Calculations on cubic SiY3 (space group Pm-3m) with mBEEF yield an atomic volume of 25.3 A^3/atom.
Calculations on a (210)-oriented tetragonal Mo7Tc surface (space group P4/mmm) with r²SCAN yield a surface formation energy of 3.32 J/m2.
With r²SCAN, we obtain for tetragonal Co2Ni9Pd (space group P4/mmm) a bulk modulus B of 211 GPa.
Calculations on In8SnBi6 (space group R-3) with r2SCAN+rVV10 yield a plasma energy of 4.90 eV, an RMS Fermi velocity of 7.97 ×10⁵ m/s, a ρ_0λ product of 18.0 ×10⁻¹⁶ Ω m², a plasma frequency along the direction where it is lowest of 4.20 eV, a ħω_p (max) of 6.07 eV and a ρλ product along the best axis of 12.6 ×10⁻¹⁶ Ω m².
Calculations on tetragonal Au4InSbSn2 (space group I4/mmm) with r²SCAN yield a stiffness matrix element C11 of 152 GPa, a stiffness matrix element C12 of 50.3 GPa, a stiffness matrix element C13 of 45.8 GPa, a stiffness matrix element C33 of 161 GPa, a stiffness matrix element C44 of 2.2 GPa and a stiffness matrix element C66 of 2.2 GPa.
With r²SCAN, we obtain for CuMg4O5 (space group C2/m) (at 300 K) a cutoff frequency for 50% of the phonon heat transport of 89 cm-1 and a cutoff frequency for 90% of the phonon heat transport of 331 cm-1.
Experimentally, Al on Al2O3 has a work of adhesion of 0.95 J/m² (liquid metal, at metal's melting point). Calculations on the Al(111)/corundum-type Al2O3(0001) interface with r2SCAN+rVV10 (remark: this method failed a lab check: a work of adhesion's change between two substrates) yield a work of separation W_sep of 0.91 J/m2, a work of adhesion W_ad (at most 2γ_metal) of 0.91 J/m2 and a contact angle θ of 97 °.
With r2SCAN+rVV10, we obtain for monoclinic Au3F8 (space group P2_1/c) a Pugh's ratio B/G of 2.59, a speed of sound (longitudinal) of 2.50 km/s, a transverse acoustic velocity of 1.26 km/s, an average sound velocity of 1.41 km/s, a θ_Debye of 175 K and a minimum phonon thermal conductivity of 0.48 W m⁻¹ K⁻¹.
With a dielectric-dependent hybrid + spin-orbit coupling, we obtain for the K0.5Na0.5TaO3–CaHfO3 heterointerface on K0.5Na0.5TaO3(001) (remark: this method failed a lab check: barrier for electrons) a CBO (CaHfO3 relative to K0.5Na0.5TaO3) of 2.66 eV.
With r²SCAN, we obtain for tetragonal Al4As2NP (space group I-4) an effective mass of electrons of 0.24 m0.
Calculations on Zr2O(AsO4)2 (space group Cmce) (at 300 K) with r²SCAN yield a phonon thermal conductivity in the a direction inside one 100 nm grain of 2.8 W m⁻¹ K⁻¹, a b-axis κ_ph within one 100 nm crystallite of 2.9 W m⁻¹ K⁻¹ and a grain-interior phonon thermal conductivity parallel to c at 100 nm grain size of 2.6 W m⁻¹ K⁻¹.
Calculations on monoclinic As2O7Zn2 (space group P2_1/c) with DD-r2SCANH with spin-orbit coupling yield a calculated electronic band gap of 5.77 eV.